Calculated properties

- Se₃SrY₂ in Immm: r2SCAN+rVV10 visible light transmission (VLT) through a 10 nm film 87 %, hyperbolic bandwidth 0.00 eV, mean ε2 over 800–2500 nm (interband only, no Drude term) 7.0
- Al₂Ca₂Ge₂Sr in Immm: r²SCAN visible light transmission (VLT) through a 10 nm film 28 %, hyperbolic bandwidth 0.39 eV, mean ε2 over 800–2500 nm (interband only, no Drude term) 7.7
- Bi₃Sn in Pmm2: r2SCAN+rVV10 visible light transmission (VLT) through a 10 nm film 15 %, hyperbolic bandwidth 0.00 eV, mean ε2 over 800–2500 nm (interband only, no Drude term) 70
- Al₂Rh in I4/mmm: r²SCAN visible light transmission (VLT) through a 10 nm film 30 %, hyperbolic bandwidth 0.00 eV, mean ε2 over 800–2500 nm (interband only, no Drude term) 2.1
- S₇Sc₂Y₃ in C2/m: r²SCAN visible light transmission (VLT) through a 10 nm film 88 %, hyperbolic bandwidth 0.68 eV, mean ε2 over 800–2500 nm (interband only, no Drude term) 3.9
- Ag₈Sr₃ in Immm: r²SCAN visible light transmission (VLT) through a 10 nm film 42 %, hyperbolic bandwidth 0.00 eV, mean ε2 over 800–2500 nm (interband only, no Drude term) 31
- LaIrSiN in P4/nmm: r²SCAN visible light transmission (VLT) through a 10 nm film 52 %, hyperbolic bandwidth 0.00 eV, mean ε2 over 800–2500 nm (interband only, no Drude term) 1.5